First-principles data

[r²SCAN with HSE06 band edges] ordered Cd0.25Zn0.75O (Pmn21), Al_Zn defect, site 2a at 0 0.82 0.5, in the growth that favours it most (remark: further charges may be stable): defect formation energy with E_F halfway between the VBM and CBM = -1.08 eV
[r²SCAN with HSE06 band edges] CaCN2 (R-3m), Mg_Ca defect, in the growth that favours it most: defect formation energy with E_F halfway between the VBM and CBM = 0.24 eV
[r²SCAN+rVV10 with HSE06 band edges] ordered SrSe0.75S0.25 (P4/mmm), N_Se defect, site 2g at 0 0 0.25, in the growth that favours it most: defect formation energy with E_F halfway between the VBM and CBM = 1.49 eV
[r²SCAN with HSE06 band edges] YPS4 (I41/acd), Mg_Y defect, site 8a at 0 0.25 0.38, in the growth that favours it most: defect formation energy with E_F halfway between the VBM and CBM = 0.65 eV
[r²SCAN with HSE06 band edges] CsSm(CO3)2 (C2/c), interstitial Cs, in the growth that favours it most (remark: further charges may be stable): defect formation energy with E_F halfway between the VBM and CBM = 2.79 eV
[r²SCAN+rVV10 with HSE06 band edges] Cu2MoSe4 (P-42m), Mo vacancy, in the growth that favours it most: defect formation energy with E_F halfway between the VBM and CBM = 1.81 eV
[r²SCAN with HSE06 band edges] GeSe2O6 (P21/c), Vac_O defect, site 4e at 0.28 0.16 0.98, in the growth that favours it most: defect formation energy with E_F halfway between the VBM and CBM = 1.96 eV
[r²SCAN with HSE06 band edges] baddeleyite-type NbON (P21/c), H_i defect, in the growth that favours it most: defect formation energy with E_F halfway between the VBM and CBM = 0.57 eV